Crystal, Space group, Method, Average imaginary part of the interband relative permittivity (800–2500 nm)
Zr2MoIn, P4/mmm, r2SCAN meta-GGA, 27
Mg2NiSi2, C2/m, r2SCAN meta-GGA, 23
LaNiPtAl5, Imm2, r2SCAN meta-GGA, 27
YCo2GeB, I4mm, r2SCAN meta-GGA, 23
Ru2CuAl3, Cmmm, r2SCAN meta-GGA, 23
La2PtAg, P4/mmm, r2SCAN meta-GGA, 16
SrCrCuAs2, I-4m2, r2SCAN meta-GGA, 11
SrZr2Pt2, I4/mmm, r2SCAN meta-GGA, 28